Calculated properties

Calculations on tetragonal Li<sub>2</sub>U<sub>3</sub>O<sub>7</sub>(PO<sub>4</sub>)<sub>2</sub> (I4<sub>1</sub>/amd, no. 141) with DFT-r2SCAN yield a u<sub>rms</sub> of O along c at 298 K of 0.111 Å and a square root of the mean-square displacement (MSD) of O along an axis normal to c at 298 K of 0.131 Å. With DFT-HSE06, we obtain for tetragonal CuAlSnSe<sub>4</sub> (I-4, no. 82) ((001) biaxial strain, ε = -2%) an out-of-plane strain normal to (001) of 1.890 %. With HSE06 with spin–orbit coupling, we obtain for holes in the valence band of trigonal ordered Mg<sub>0.5</sub>Cd<sub>0.5</sub>Te (P3m1, no. 156) a largest ratio of power factor to scattering time at room temperature of 5.6 ×10¹⁰ W/(m K² s), a largest ratio of power factor to scattering time at 600 K of 16 ×10¹⁰ W/(m K² s) and a largest ratio of power factor to scattering time at 900 K of 27 ×10¹⁰ W/(m K² s). With HSE06+D3, we obtain for IrAsS3 (Pnma) a calculated minimum direct energy gap of 1.32 eV, a calculated band gap with SOC of 1.25 eV, a crystallographic density D<sub>x</sub> of 6.90 g/cc and an E<sub>hull</sub> (compound itself excluded from the hull) of 112 meV/atom. Calculations on Ni3PtN (Pm-3m) with DFT-r2SCAN yield a Curie-Weiss temperature θ<sub>CW</sub> of 133 K. With r2SCAN+rVV10, we obtain for triclinic C<sub>24</sub>H<sub>34</sub>N<sub>4</sub>O<sub>6</sub> (P-1, no. 2) a 2p orbital population per N atom (occupied states) of 3.7 and an occupied N 2p band centre relative to the VBM of -4.96 eV. With r2SCANh, we obtain for rock-salt CrN (Fm-3m) (on the r2SCAN structure) a calculated minimum direct energy gap of 1.66 eV. Calculations on Zn<sub>0.19</sub>Te<sub>0.81</sub>O<sub>1.81</sub> glass with r2SCAN+rVV10 (remark: a learned potential made the glass; this method failed its lab check; its conductivities tend to be low) yield an Allen–Feldman (AF) thermal conductivity at room temperature of 0.510 W/m·K and a thermal diffusivity α at room temperature of 0.241 mm²/s.